DFT results

With SevenNet-l3i5 (machine-learned potential), we obtain for CdZn3O4 (R3m) (-2.4% biaxial strain in the (11-20) plane, other dimensions held) a lowest optical phonon frequency at Γ (imaginary shown as negative) of 35.84 cm^-1.
Calculations on LaMg8Pd4 (#139) with r2SCAN meta-GGA yield a 400–700 nm absorption cross section per volume of a sphere in water in the small-particle limit of 26 μm²/μm³ and a 700–1350 nm absorption cross section per volume of a sphere in water in the small-particle limit of 3.1 μm²/μm³.
Calculations on Sc2Mg2Ag (I4/mmm) with r2SCAN meta-GGA yield a Fermi-surface rms of the electron group velocity of 0.47 ×10⁶ m/s, a logarithmic average phonon frequency ω_log of 9.2 meV, an α²F(ω)/ω-weighted RMS phonon energy of 15 meV, an electron-phonon coupling constant λ times mean square phonon energy of 90 meV², a phonon energy ħω where cumulative λ(ω) reaches λ/2 of 7.0 meV and a phonon cutoff energy of 32 meV.
Calculations on Mg3ZnO4 (#12) with DFT-LDA yield an atomic volume of 9.2 Å³/atom.
Calculations on Na3MnF6 (P21/c) with r2SCAN+U yield an effective density of states in the valence band at 300 K of 2e+21 per cm³, a separation of the two highest valence bands in the VBM spin channel of 0.00 eV and a magnitude of the VBM offset between spin channels of 2.19 eV.
With r2SCAN meta-GGA, we obtain for Ti2Rh3 (#139) an electronic density of states at the Fermi level N(E_F) of 0.75 per eV per atom.
Calculations on NaZnGe (#44) with r2SCAN meta-GGA yield a phonon-limited resistivity at 300 K along the most conductive direction (r2SCAN) of 93.81 μΩ·cm, a r2SCAN electrical resistivity anisotropy ratio (max/min) of 1.12, a phonon contribution to the resistivity at 77 K (Ziman formula, r2SCAN meta-GGA) of 21.56 μΩ·cm, a temperature coefficient of resistivity (TCR) due to electron-phonon scattering at 300 K, calculated with r2SCAN of 0.343 % per K, a Drude relaxation time at 300 K (r2SCAN) of 4.5 fs and an unscreened plasma frequency ω_p from the r²SCAN functional of 3.30 eV.
With r2SCAN meta-GGA, we obtain for a neutral N vacancy in Ti5N2 (C2/c) (N-rich) a formation energy of 4.45 eV.
With r2SCAN meta-GGA, we obtain for Ho5Ir3 (#130) a Ho 5d electron count per atom (filled states) of 2.0, a normalized first moment of the occupied Ho 5d projected density of states about E_F of -2.60 eV, an Ir 5d electron count per atom (filled states) of 8.1 and a normalized first moment of the occupied Ir 5d projected density of states about E_F of -2.77 eV.
Calculations on Cu2ZnSiTe3S (#8) with HSE06+SOC yield a carrier concentration n = p in the undoped material at 600 K of 9e+14 per cm³ and a carrier concentration n = p in the undoped material at 900 K of 5.7e+16 per cm³.
Calculations on InAl2As3 (#9) with r2SCAN+rVV10 and r2SCAN (remark: signs depend on the cell's orientation) yield a d11 coefficient of 0.1 pC/N, a d12 coefficient of -0.2 pC/N, a d13 coefficient of 0.1 pC/N, a d15 coefficient of 0.3 pC/N, a d24 coefficient of 0.1 pC/N and a d26 coefficient of -0.4 pC/N.
With HSE06 hybrid DFT, we obtain for the random-alloy phase of In6W0.75Te0.25O12 (#148) a computed bandgap energy of 3.43 eV.